| compound | symmetry | method | remark | result |
|---|---|---|---|---|
| BaNi3Co2O10 | C2/m | HSE | - | cell volume (32 atoms) 417.3 Å³ |
| AlRuO4 | I4_1md | r²SCAN | - | unit-cell volume (Z = 4) 234.7 Å³ |
| AgZrZnSn | Pmmm | SOGGA | - | conventional cell volume (4 atoms) 73.40 Å³ |
| BaCa2LaAu | P4/mmm | r²SCAN | - | unit cell volume (5 atoms) 207.9 Å³; volume per atom 41.58 Å³ |
| Fr2NaAcCl6 | Fm-3m | r²SCAN+rVV10 | - | cell volume 1368 Å³; number of atoms in the cell 40; volume per atom 34.19 Å³ |
| CsLu(SeO3)Br2 | P2_1/c | HSE | - | conventional cell volume (Z = 4) 858.6 Å³ |
| selenium (Se) | P3_121 | PET-MAD-S 1.6+D3(BJ) (machine-learned potential) | doubtful: it relaxed to a cell whose proportions differ from the given one's by over 8% | volume of the unit cell 82.76 Å³; number of atoms in the cell 3 |
| Ti4CH3 | R-3m | r²SCAN | - | unit cell volume (hexagonal axes) 228.5 Å³; number of atoms in the cell 24 |